- SrNiP2O7 in P2_1/c: r2SCAN+U average on-site plus induced spin moment μs per Ni 2 μB
- MoCrMn4 in F-43m: DFT (r2SCAN) average on-site plus induced spin moment μs per Cr 2.68 μB, average on-site plus induced spin moment μs per Mn 2.55 μB
- MgCrP2O7 in C2: r2SCAN+U average on-site plus induced spin moment μs per Cr 4 μB
- Mg2CoO4 in Fd-3m: DFT (r2SCAN) average on-site plus induced spin moment μs per Co 4.9 μB